Al1 Cr8 Nb3 (P3m1) by r2SCAN => ΔE$_f$ 0.13 eV/atom